In2(C2O4)(SeO3)2·4H2O [P-1] by r2SCAN+rVV10 -> lattice vibrational entropy at 50 K 45 J/(mol K), lattice vibrational entropy at 100 K 137 J/(mol K), lattice vibrational entropy at 200 K 316 J/(mol K), lattice vibrational entropy at 298 K 462 J/(mol K), lattice vibrational entropy at 600 K 792 J/(mol K), lattice vibrational entropy at 1000 K 1084 J/(mol K)
IrInScO6 [P-31c] by r2SCAN -> lattice vibrational entropy at 50 K 9.9 J/(mol K), lattice vibrational entropy at 100 K 39.6 J/(mol K), lattice vibrational entropy at 200 K 106.2 J/(mol K), lattice vibrational entropy at 298 K 166.5 J/(mol K), lattice vibrational entropy at 600 K 300.6 J/(mol K), lattice vibrational entropy at 1000 K 409.5 J/(mol K)
CaP6N12H4 [Cmce] by r2SCAN -> lattice vibrational entropy at 50 K 9 J/(mol K), lattice vibrational entropy at 100 K 41 J/(mol K), lattice vibrational entropy at 200 K 133 J/(mol K), lattice vibrational entropy at 298 K 230 J/(mol K), lattice vibrational entropy at 600 K 485 J/(mol K), lattice vibrational entropy at 1000 K 727 J/(mol K)
CaAgSb [Pnma] by r2SCAN -> lattice vibrational entropy at 50 K 22.5 J/(mol K), lattice vibrational entropy at 100 K 55.8 J/(mol K), lattice vibrational entropy at 200 K 101.1 J/(mol K), lattice vibrational entropy at 298 K 129.6 J/(mol K), lattice vibrational entropy at 600 K 181.2 J/(mol K), lattice vibrational entropy at 1000 K 219.3 J/(mol K)
Ba4PtTi2O10 [Cmce] by r2SCAN -> lattice vibrational entropy at 50 K 42 J/(mol K), lattice vibrational entropy at 100 K 131 J/(mol K), lattice vibrational entropy at 200 K 291 J/(mol K), lattice vibrational entropy at 298 K 416 J/(mol K), lattice vibrational entropy at 600 K 680 J/(mol K), lattice vibrational entropy at 1000 K 887 J/(mol K)
WBi6O12 [R-3] by r2SCAN+rVV10 -> lattice vibrational entropy at 50 K 65 J/(mol K), lattice vibrational entropy at 100 K 177 J/(mol K), lattice vibrational entropy at 200 K 370 J/(mol K), lattice vibrational entropy at 298 K 519 J/(mol K), lattice vibrational entropy at 600 K 817 J/(mol K), lattice vibrational entropy at 1000 K 1053 J/(mol K)
AlAgSiTe4 [I-4] by r2SCAN+rVV10 -> lattice vibrational entropy at 50 K 52.5 J/(mol K), lattice vibrational entropy at 100 K 119.7 J/(mol K), lattice vibrational entropy at 200 K 214.2 J/(mol K), lattice vibrational entropy at 298 K 277.9 J/(mol K), lattice vibrational entropy at 600 K 395.5 J/(mol K), lattice vibrational entropy at 1000 K 483.7 J/(mol K)
Pt2PdMgO6 [Cmmm] by r2SCAN -> lattice vibrational entropy at 50 K 9 J/(mol K), lattice vibrational entropy at 100 K 37 J/(mol K), lattice vibrational entropy at 200 K 105 J/(mol K), lattice vibrational entropy at 298 K 168 J/(mol K), lattice vibrational entropy at 600 K 313 J/(mol K), lattice vibrational entropy at 1000 K 433 J/(mol K)
Sn5Y2 [Pmmn] by r2SCAN -> lattice vibrational entropy at 50 K 44.8 J/(mol K), lattice vibrational entropy at 100 K 124.6 J/(mol K), lattice vibrational entropy at 200 K 231.7 J/(mol K), lattice vibrational entropy at 298 K 298.9 J/(mol K), lattice vibrational entropy at 600 K 419.3 J/(mol K), lattice vibrational entropy at 1000 K 508.2 J/(mol K)
Cd2RuC6N6 [P-31m] by r2SCAN -> lattice vibrational entropy at 50 K 32 J/(mol K), lattice vibrational entropy at 100 K 94 J/(mol K), lattice vibrational entropy at 200 K 213 J/(mol K), lattice vibrational entropy at 298 K 309 J/(mol K), lattice vibrational entropy at 600 K 513 J/(mol K), lattice vibrational entropy at 1000 K 681 J/(mol K)
AlLiK2H6 [R-3m] by r2SCAN -> lattice vibrational entropy at 50 K 10 J/(mol K), lattice vibrational entropy at 100 K 38 J/(mol K), lattice vibrational entropy at 200 K 92 J/(mol K), lattice vibrational entropy at 298 K 138 J/(mol K), lattice vibrational entropy at 600 K 252 J/(mol K), lattice vibrational entropy at 1000 K 360 J/(mol K)
FeMn3O8 [P6_3mc] by r2SCAN+U -> lattice vibrational entropy at 50 K 5 J/(mol K), lattice vibrational entropy at 100 K 25 J/(mol K), lattice vibrational entropy at 200 K 94 J/(mol K), lattice vibrational entropy at 298 K 166 J/(mol K), lattice vibrational entropy at 600 K 337 J/(mol K), lattice vibrational entropy at 1000 K 481 J/(mol K)
Ta2Ir2GaSb [I-42d] by r2SCAN -> lattice vibrational entropy at 50 K 16.8 J/(mol K), lattice vibrational entropy at 100 K 64.8 J/(mol K), lattice vibrational entropy at 200 K 147.0 J/(mol K), lattice vibrational entropy at 298 K 202.2 J/(mol K), lattice vibrational entropy at 600 K 304.2 J/(mol K), lattice vibrational entropy at 1000 K 379.8 J/(mol K)
PbAlO(BO3) [Pnma] by r2SCAN -> lattice vibrational entropy at 50 K 10.5 J/(mol K), lattice vibrational entropy at 100 K 31.5 J/(mol K), lattice vibrational entropy at 200 K 75.6 J/(mol K), lattice vibrational entropy at 298 K 115.5 J/(mol K), lattice vibrational entropy at 600 K 208.6 J/(mol K), lattice vibrational entropy at 1000 K 289.8 J/(mol K)
ZnCa2AsN [P2_1/m] by r2SCAN -> lattice vibrational entropy at 50 K 11.5 J/(mol K), lattice vibrational entropy at 100 K 43.0 J/(mol K), lattice vibrational entropy at 200 K 101.5 J/(mol K), lattice vibrational entropy at 298 K 144.0 J/(mol K), lattice vibrational entropy at 600 K 226.0 J/(mol K), lattice vibrational entropy at 1000 K 288.5 J/(mol K)
TaLa2NaO6 [P2_1/c] by r2SCAN -> lattice vibrational entropy at 50 K 21 J/(mol K), lattice vibrational entropy at 100 K 67 J/(mol K), lattice vibrational entropy at 200 K 160 J/(mol K), lattice vibrational entropy at 298 K 234 J/(mol K), lattice vibrational entropy at 600 K 389 J/(mol K), lattice vibrational entropy at 1000 K 512 J/(mol K)